ScZrZnCd in I4/mmm | HSE06 | ΔH_f: -0.24 eV per atom
vanadium oxyphosphate in #85, substitutional cobalt impurity at the vanadium site (Co_V) | r²SCAN+rVV10 with HSE06 band edges | (+1/0) thermodynamic transition level above the valence band edge: 0.00 eV | (+1/0) thermodynamic transition level below the conduction band edge: 3.10 eV | (0/-1) thermodynamic transition level above the valence band edge: 1.41 eV | (0/-1) thermodynamic transition level below the conduction band edge: 1.69 eV | (-1/-2) thermodynamic transition level above the valence band edge: 2.40 eV | (-1/-2) thermodynamic transition level below the conduction band edge: 0.70 eV
BaCrLa2O5 in #71 | r²SCAN+U (remark: has imaginary modes; without LO-TO splitting) | highest Γ-point phonon frequency: 693 cm^-1
FeMg7O16Si4 in #2 | r²SCAN+U | root-mean-square displacement of Mg along one axis at 298 K: 0.072 angstrom | root-mean-square displacement of Fe along one axis at 298 K: 0.072 angstrom | root-mean-square displacement of Si along one axis at 298 K: 0.059 angstrom | root-mean-square displacement of O along one axis at 298 K: 0.072 angstrom